Ho3S6Tb (P2_1/m), interstitial H (H_i); HSE06 (remark: 4f levels left out); transition level above valence band (+1/-1) 1.57 eV; transition level below conduction band (+1/-1) 0.33 eV
O0.6667Si0.3333 glass, Ge on the Si site (Ge_Si), mean across sites; HSE06 (remark: this method failed its lab check; a learned potential made the glass; HSE06 spreads holes too much in silica); transition level above valence band (0/-1) 6.76 eV; transition level below conduction band (0/-1) 0.73 eV; transition level above valence band (-1/-2) 6.44 eV; transition level below conduction band (-1/-2) 1.05 eV; transition level above valence band (0/-2) 6.60 eV; transition level below conduction band (0/-2) 0.89 eV
AgCu2PS4 (I-42m), Cl on the S site (Cl_S); r²SCAN with HSE06 band edges; transition level above valence band (+1/0) 1.09 eV; transition level below conduction band (+1/0) 1.44 eV; transition level above valence band (0/-1) 1.30 eV; transition level below conduction band (0/-1) 1.23 eV
ordered In0.5Al0.5Sb (R3m), Sb vacancy (V_Sb), 3a (0, 0, 0.62); r²SCAN+rVV10 with HSE06 band edges (remark: further charges may be stable); transition level above valence band (+1/0) 0.14 eV; transition level below conduction band (+1/0) 1.02 eV; transition level above valence band (0/-1) 0.35 eV; transition level below conduction band (0/-1) 0.81 eV; transition level above valence band (-1/-2) 0.97 eV; transition level below conduction band (-1/-2) 0.19 eV
BeCu2Se4Si (I-42m), Ni on the Cu site (Ni_Cu); HSE06; transition level above valence band (+1/0) 0.13 eV; transition level below conduction band (+1/0) 1.57 eV
AsSe2 (C2), interstitial H (H_i); HSE06; transition level above valence band (+1/-1) 0.92 eV; transition level below conduction band (+1/-1) 0.85 eV
N2OSi2 (Cmc2_1), As on the Si site (As_Si); DD-RSH-CAM; transition level above valence band (+1/-1) 4.96 eV; transition level below conduction band (+1/-1) 3.18 eV; transition level above valence band (-1/-3) 6.84 eV; transition level below conduction band (-1/-3) 1.29 eV
O0.5714In0.1429Ga0.1429Zn0.1429 glass, Ga vacancy (V_Ga), mean across sites; r²SCAN (remark: the same calculation in HSE06 failed its lab check; a learned potential made the glass); transition level above valence band (-1/-2) 0.87 eV; transition level above valence band (-2/-3) 0.78 eV; transition level above valence band (-1/-3) 0.82 eV
O2SrZn (Pnma), interstitial H (H_i); HSE06; transition level above valence band (+1/-1) 3.47 eV; transition level below conduction band (+1/-1) 0.38 eV
stannite Cu2S4SiZn (I-42m), Cu vacancy (V_Cu); DD-RSH-CAM; transition level above valence band (0/-1) 0.72 eV; transition level below conduction band (0/-1) 2.46 eV
ordered Sn0.75Ge0.25O2 (Immm), Cl on the O site (Cl_O), 4h site at (0, 0.2, 0.5); r²SCAN with HSE06 band edges (remark: further charges may be stable); transition level above valence band (+1/0) 2.85 eV; transition level below conduction band (+1/0) 0.02 eV
orthorhombic CaGe2O5, N on the O site (N_O), 4h site at (0.16, 0.07, 0.5); HSE06 (remark: further charges may be stable); transition level above valence band (0/-1) 2.53 eV; transition level below conduction band (0/-1) 2.34 eV
Cd2S3Zn (Imm2), F on the S site (F_S), 2b (0, 0.5, 0.72); HSE06; transition level above valence band (+1/0) 2.34 eV; transition level below conduction band (+1/0) 0.03 eV
ErNaS2 (R-3m), N on the S site (N_S); r²SCAN with HSE06 band edges (remark: 4f levels left out); transition level above valence band (0/-1) 0.86 eV; transition level below conduction band (0/-1) 2.39 eV
hexagonal Ga2S3 (P6_1), S interstitial (S_i); r²SCAN with HSE06 band edges; transition level above valence band (+2/+1) 0.42 eV; transition level below conduction band (+2/+1) 2.51 eV; transition level above valence band (+1/0) 0.72 eV; transition level below conduction band (+1/0) 2.21 eV; transition level above valence band (0/-2) 2.03 eV; transition level below conduction band (0/-2) 0.90 eV
CuPt-type In0.5Ga0.5P, P-on-Ga antisite defect (P_Ga); r²SCAN with HSE06 band edges; transition level above valence band (+2/+1) 0.55 eV; transition level below conduction band (+2/+1) 0.94 eV; transition level above valence band (+1/0) 0.85 eV; transition level below conduction band (+1/0) 0.64 eV
CuAu-type In0.5Ga0.5As, As vacancy adjacent to a Ga vacancy (V_As–V_Ga), ordered mixed crystal; HSE06; transition level above valence band (0/-2) 0.45 eV; transition level below conduction band (0/-2) 0.18 eV
AgRbSe4 (P2_12_12_1), O on the Se site (O_Se), 4a (0.19, 0.86, 0.1); r²SCAN+rVV10 with HSE06 band edges (remark: further charges may be stable); transition level above valence band (+2/0) 0.04 eV; transition level below conduction band (+2/0) 1.91 eV
GaAl4Sb5 (Imm2), Sb on Ga's site; HSE06; transition level above valence band (+2/+1) 0.50 eV; transition level below conduction band (+2/+1) 1.10 eV; transition level above valence band (+1/0) 0.90 eV; transition level below conduction band (+1/0) 0.70 eV
As4In2MgSn (I-42m), Sb on the Sn site (Sb_Sn); HSE06; transition level above valence band (+1/0) 0.92 eV; transition level below conduction band (+1/0) 0.00 eV
Ga2TeS4 (I4/m), F on S's site; HSE06; transition level above valence band (+1/-1) 1.39 eV; transition level below conduction band (+1/-1) 1.20 eV
ordered Hf0.5Zr0.5O2 (Pc), La on the Zr site adjacent to W on the Hf site (La_Zr–W_Hf), ordered mixed crystal; PBE0; transition level above valence band (+2/+1) 0.80 eV; transition level above valence band (+1/0) 3.57 eV; transition level above valence band (0/-1) 4.13 eV; transition level above valence band (-1/-2) 5.29 eV; transition level above valence band (-2/-3) 5.35 eV
frankdicksonite (BaF2), Ba vacancy (V_Ba); r²SCAN with HSE06 band edges (remark: further charges may be stable); transition level above valence band (-1/-2) 2.99 eV; transition level below conduction band (-1/-2) 5.78 eV
CuNb13O33 (C2/m), interstitial H (H_i); HSE06 (remark: By its imaginary polar vibration the perfect crystal would distort at 0 K, and these numbers are for the undistorted form); transition level above valence band (+1/0) 1.97 eV; transition level below conduction band (+1/0) 0.00 eV